Calculated properties

Formula & Space group & Functional & Result \\
\hline
Sc5MgAl6 & Immm & r²SCAN & mean Bader charge (Sc) 1.28 e; mean Bader charge (Mg) 1.53 e; mean Bader charge (Al) -1.32 e \\
cubic Hf3 P1 Se3 & I4132 & r²SCAN & mean Bader charge (Hf) 1.84 e; mean Bader charge (P) -2.06 e; mean Bader charge (Se) -1.16 e \\
trigonal Ba2 Mg4 Sr3 & P-3m1 & r²SCAN & mean Bader charge (Ba) 0.84 e; mean Bader charge (Sr) 1.05 e; mean Bader charge (Mg) -1.21 e \\
monoclinic La2 Si4 V3 & P21/c & r²SCAN & mean Bader charge (La) 1.26 e; mean Bader charge (V) 0.84 e; mean Bader charge (Si) -1.26 e \\
tetragonal In1 P1 Pt5 & P4/mmm & r²SCAN & mean Bader charge (Pt) -0.30 e; mean Bader charge (In) 1.17 e; mean Bader charge (P) 0.33 e \\
monoclinic C3H5Cl3MnN2 & C2/c & r²SCAN+rVV10 & mean Bader charge (Mn) 1.43 e; mean Bader charge (C) 0.31 e; mean Bader charge (N) -0.84 e; mean Bader charge (H) 0.31 e; mean Bader charge (Cl) -0.74 e \\
Fr2KH3 & Immm & r²SCAN+rVV10 & mean Bader charge (Fr) 0.75 e; mean Bader charge (K) 0.80 e; mean Bader charge (H) -0.76 e \\
cubic Cd1 O4 Pd3 & Pm-3n & r²SCAN & mean Bader charge (Cd) 1.34 e; mean Bader charge (Pd) 0.86 e; mean Bader charge (O) -0.98 e \\